DFT results

compound & space group & system & method & adsorption energy of N in the RPA [eV] \\
\hline
LaRhH (lanthanum rhodium hydride) & Cmcm, orthorhombic & (010) surface plane, sites: 1 & RPA, on RPBE's structures & -0.17 \\